r²SCAN gives Be5MgS4Te2 [P3m1] a volume of the unit cell (12 atoms) of 221.7 Å³. r2SCAN+rVV10 predicts that Li4PmHo3Te8 [R-3m] has a volume of the unit cell (hexagonal axes) of 1367 Å³ and a number of formula units Z of 3. r²SCAN predicts that LiCoNiAl4 [P4/mmm] has a volume of the unit cell (Z = 1) of 94.36 Å³. r²SCAN gives Mg3Rh4Cd [R-3m] a volume of the unit cell (hexagonal axes) of 363.8 Å³ and a number of formula units Z of 3.